First-principles data

PET-OMAD-S (machine-learned potential) predicts that HfTi3C2N2 in Pmm2 has a unit-cell volume of 81.62 Å³ and a number of atoms in the cell of 8. r2SCAN gives La2Fe3Co3Ge2 in P-4m2 a cell volume (10 atoms) of 170.4 Å³. r2SCAN gives Ga3Al2SbN3As3 in P31m a cell volume of 208.7 Å³ and a number of formula units Z of 1. r2SCAN+rVV10 predicts that NdYCl3 in C2/m has a unit cell volume (Z = 4) of 539.8 Å³. r2SCANh gives nickel oxyhydroxide in Cm a unit cell volume (8 atoms) of 64.72 Å³ and a volume per atom of 8.090 Å³. BEEF-vdW predicts that BaLaF5 in C2/c has a cell volume (28 atoms) of 489.1 Å³ and a volume per atom of 17.47 Å³. LDA predicts that LaCu2Ga2 in I4/mmm has a unit-cell volume of 174.7 Å³ and a number of formula units Z of 2. GFN1-xTB (tight binding) predicts that C3Ge2Si in Imm2 has a volume of the conventional unit cell of 148.7 Å³, a number of atoms in the cell of 12 and a volume per atom of 12.39 Å³. r2SCAN+U+rVV10 gives CsMgFe2Cl8 in P-1 a conventional cell volume (24 atoms) of 660.0 Å³ and a volume per atom of 27.50 Å³. CHGNet 0.3.0+D3(BJ) (machine-learned potential) gives WMoSe4 in P-6m2 a volume of the unit cell of 119.4 Å³, a number of formula units Z of 1 and a volume per atom of 19.90 Å³. SevenNet-l3i5 (machine-learned potential) gives Y6AsS4 in Cmcm a volume of the unit cell of 1003 Å³ and a number of formula units Z of 4. PBEsol gives Y3ZnGa2 in P4/mmm a volume of the conventional unit cell of 130.9 Å³, a number of atoms in the cell of 6 and a volume per atom of 21.82 Å³.